Simulation summary

HSE06 predicts that a B interstitial in a-Al40O60 (remark: this method missed its lab check; a learned potential made the glass) has a trap level σ over sites (vertical transition +2 → +3, energies from Ev) of 0.89 eV and a trap level σ over sites (vertical transition +1 → +2, energies from Ev) of 0.55 eV.

HSE06 gives a H-on-O substitution in a-O60Sr20Ti20 (remark: this method missed its lab check; a learned potential made the glass) a trap level σ over sites (vertical transition 0 → +1, energies from Ev) of 0.24 eV.

HSE06 gives a F-on-O substitution in a-Al18.18O63.64Zr18.18 (remark: this method missed its lab check; a learned potential made the glass; only 2 of 6 sites gave a value) a trap level σ over sites (vertical transition 0 → +1, energies from Ev) of 0.11 eV and a trap level σ over sites (vertical transition -1 → 0, energies from Ev) of 1.14 eV.

HSE06 gives antisite N on the O site in a-N40O20Si40 (remark: this method missed its lab check in oxides; a learned potential made the glass) a trap level σ over sites (vertical transition 0 → -1, energies from Ev) of 0.21 eV and a trap level σ over sites (vertical transition -1 → 0, energies from Ev) of 0.06 eV.

HSE06 gives Ru on Ge's site in amorphous GeO2 (remark: this method missed its lab check; a learned potential made the glass; often inside a band) a trap level σ over sites (vertical transition +1 → +2, energies from Ev) of 0.31 eV and a trap level σ over sites (vertical transition 0 → -1, energies from Ev) of 0.53 eV.